When D024 HfPd$_{3}$ is calculated with r²SCAN, the mean on site force constant (Hf) is 136 N/m and the mean on site force constant (Pd) is 147 N/m.
We ran r²SCAN on MgZnTi2O6 (R3) and found that its mean on site force constant (Mg) is 155 N/m, its mean on site force constant (Zn) is 132 N/m, its mean on site force constant (Ti) is 390 N/m and its mean on site force constant (O) is 215 N/m.
We ran r²SCAN on Zr$_{6}$C$_{3}$N$_{2}$ (C2/m) and found that its mean on site force constant (Zr) is 254 N/m, its mean on site force constant (C) is 217 N/m and its mean on site force constant (N) is 172 N/m.
When CsCrP$_{2}$S$_{7}$ (C2) is calculated with r²SCAN, the mean on site force constant (Cs) is 20 N/m, the mean on site force constant (Cr) is 186 N/m, the mean on site force constant (P) is 369 N/m and the mean on site force constant (S) is 157 N/m.
When germanium antimonide (C2/m) is calculated with r²SCAN+rVV10, the mean on site force constant (Ge) is 156 N/m and the mean on site force constant (Sb) is 120 N/m.
When Zn$_{3}$TeS$_{2}$ (Cc) is calculated with r²SCAN, the mean on site force constant (Zn) is 99 N/m, the mean on site force constant (Te) is 144 N/m and the mean on site force constant (S) is 140 N/m.
We ran r²SCAN on Ag$_{3}$Sn$_{2}$Ge$_{3}$P$_{6}$ (I-43m) and found that its mean on site force constant (Ag) is 54 N/m, its mean on site force constant (Sn) is 119 N/m, its mean on site force constant (Ge) is 208 N/m and its mean on site force constant (P) is 168 N/m.
We ran r²SCAN on NaInSi$_{2}$O$_{6}$ pyroxene and found that its mean on site force constant (Na) is 52 N/m, its mean on site force constant (In) is 306 N/m, its mean on site force constant (Si) is 726 N/m and its mean on site force constant (O) is 325 N/m.
We ran r²SCAN+rVV10 on CsP$_{7}$ (Pbcm) and found that its mean on site force constant (Cs) is 27 N/m and its mean on site force constant (P) is 186 N/m.
We ran r²SCAN+rVV10 on Ba$_{5}$Bi$_{2}$O$_{2}$ (P4/mmm) and found that its mean on site force constant (Ba) is 61 N/m, its mean on site force constant (Bi) is 54 N/m and its mean on site force constant (O) is 59 N/m.
We ran r²SCAN+U on Ni$_{2}$FeSbO$_{6}$ (R3) and found that its mean on site force constant (Ni) is 211 N/m, its mean on site force constant (Fe) is 224 N/m, its mean on site force constant (Sb) is 552 N/m and its mean on site force constant (O) is 221 N/m.
When LuTa$_{3}$O$_{9}$ (Pnma) is calculated with r²SCAN, the mean on site force constant (Lu) is 180 N/m, the mean on site force constant (Ta) is 506 N/m and the mean on site force constant (O) is 246 N/m.
We ran r²SCAN on YAu$_{2}$Si$_{2}$ (I4/mmm) and found that its mean on site force constant (Y) is 71 N/m, its mean on site force constant (Au) is 88 N/m and its mean on site force constant (Si) is 152 N/m.
We ran r²SCAN+U on double perovskite Ba$_{2}$MnMoO$_{6}$ (Fm-3m) and found that its mean on site force constant (Ba) is 99 N/m, its mean on site force constant (Mn) is 125 N/m, its mean on site force constant (Mo) is 514 N/m and its mean on site force constant (O) is 164 N/m.
We ran r²SCAN+U on eveite (Mn$_{2}$(AsO$_{4}$)(OH)) and found that its mean on site force constant (Mn) is 149 N/m, its mean on site force constant (H) is 284 N/m, its mean on site force constant (As) is 770 N/m and its mean on site force constant (O) is 272 N/m.
When AgMgCo$_{2}$F$_{8}$ (Amm2) is calculated with r²SCAN+U, the mean on site force constant (Ag) is 188 N/m, the mean on site force constant (Mg) is 179 N/m, the mean on site force constant (Co) is 196 N/m and the mean on site force constant (F) is 101 N/m.
When InAlSeS$_{2}$ (Cmc2$_{1}$) is calculated with r²SCAN+rVV10, the mean on site force constant (In) is 122 N/m, the mean on site force constant (Al) is 190 N/m, the mean on site force constant (Se) is 131 N/m and the mean on site force constant (S) is 134 N/m.
We ran r²SCAN on RbScO$_{2}$ (P6$_{3}$/mmc) and found that its mean on site force constant (Rb) is 79 N/m, its mean on site force constant (Sc) is 222 N/m and its mean on site force constant (O) is 144 N/m.
We ran r²SCAN+rVV10 on AgInGeTe$_{4}$ (I-4) and found that its mean on site force constant (Ag) is 48 N/m, its mean on site force constant (In) is 110 N/m, its mean on site force constant (Ge) is 161 N/m and its mean on site force constant (Te) is 101 N/m.
When Ba2ZrSe2S2 (I4/mmm) is calculated with r²SCAN+rVV10, the mean on site force constant (Ba) is 51 N/m, the mean on site force constant (Zr) is 181 N/m, the mean on site force constant (Se) is 68 N/m and the mean on site force constant (S) is 123 N/m.
We ran r²SCAN+rVV10 on Rb$_{2}$PbPuSe$_{4}$ (P2/m) and found that its mean on site force constant (Rb) is 33 N/m, its mean on site force constant (Pb) is 53 N/m, its mean on site force constant (Pu) is 151 N/m and its mean on site force constant (Se) is 69 N/m.
When Sr$_{4}$MgSi$_{2}$N$_{6}$ (Fddd) is calculated with r²SCAN, the mean on site force constant (Sr) is 110 N/m, the mean on site force constant (Mg) is 154 N/m, the mean on site force constant (Si) is 528 N/m and the mean on site force constant (N) is 239 N/m.
We ran r²SCAN on Tl$_{2}$AcPu$_{3}$O$_{12}$ (R-3m) and found that its mean on site force constant (Tl) is 26 N/m, its mean on site force constant (Ac) is 126 N/m, its mean on site force constant (Pu) is 732 N/m and its mean on site force constant (O) is 155 N/m.
When La2YAgS5 (Cmc21) is calculated with r²SCAN, the mean on site force constant (Ag) is 71 N/m, the mean on site force constant (La) is 99 N/m, the mean on site force constant (Y) is 133 N/m and the mean on site force constant (S) is 101 N/m.